First-principles data

PBE predicts that PtNi$_{3}$Ge$_{2}$Si$_{2}$ (Pm) has a volume of the conventional unit cell (Z = 1) of 110.6 Å³ and a volume per atom of 13.83 Å³. GAM predicts that gamma′-Co$_{4}$N has a volume of the conventional unit cell of 52.70 Å³, a number of formula units Z of 1 and a volume per atom of 10.54 Å³. PET-OMAD-S (machine-learned potential) predicts that TiO$_{2}$ (Fd-3m) has a volume of the conventional unit cell (Z = 8) of 578.1 Å³. r²SCAN predicts that SrAg$_{2}$Ga$_{2}$ (I4/mmm) has a volume of the conventional unit cell (Z = 2) of 222.0 Å³ and a volume per atom of 22.20 Å³.